Calculations on NiPt3Si8 (Pm-3m) with DFT-PBEsol yield an average linear CTE at room temperature of 9.246 10⁻⁶/K, a macroscopic Grüneisen parameter at room temperature of 1.771, a Cp (300 K) of 271.3 J/(mol K) and a S(298.15 K) of 315.4 J/(mol K).

With DFT-r2SCAN, we obtain for Mg15Zr (P-6m2) an E_hull of 21 meV per atom, an E_coh of 1.94 eV atom⁻¹, a DOS at EF of 0.42 per eV per atom, a band value of the electronic specific heat coefficient of 16.0 mJ/(mol K²) and a theoretical density of 2.10 g/cm³.

With DFT-r2SCAN, we obtain for Ba3Pd4Al2 (C2/m) an E_hull of 26 meV per atom, an E_coh of 3.97 eV atom⁻¹, a DOS at EF of 0.52 per eV per atom, a band value of the electronic specific heat coefficient of 10.98 mJ/(mol K²) and a theoretical density of 6.36 g/cm³.

Calculations on Ti2MnCo3 (P-3m1) with DFT-r2SCAN yield an E_hull of 0.0 meV per atom, an E_coh of 4.86 eV atom⁻¹, a DOS at EF of 0.33 per eV per atom, a band value of the electronic specific heat coefficient of 4.62 mJ/(mol K²) and a theoretical density of 7.08 g/cm³.